r²SCAN run on CaCr2P2 (space group I4/mmm), (103) surface, ending in Cr over P finished: WF = 3.81 eV